{"formula": "monoclinic NaY(PO4)F", "sg": "C2/m", "xc": "r²SCAN shifted to the HSE06 gap", "RI (long-wavelength limit)": 1.64, "high-frequency relative permittivity": 2.69, "refractive index at 589 nm": 1.65, "long-wavelength Δn": 0.024, "refractive-index anisotropy at 589 nm": 0.025, "Abbe's number": 72}
{"formula": "tetragonal RaLa2PdO5", "sg": "P4/mbm", "xc": "r²SCAN shifted to the HSE06 gap", "RI (long-wavelength limit)": 2.16, "high-frequency relative permittivity": 4.68, "refractive index at 589 nm": 2.22, "long-wavelength Δn": 0.054, "refractive-index anisotropy at 589 nm": 0.067, "Abbe's number": 28}